Calculated properties

Mg2 S5 Se2 Sn5 in R3m by LDA → density of states within about 0.4 eV of the Fermi level 0.073 states/eV per atom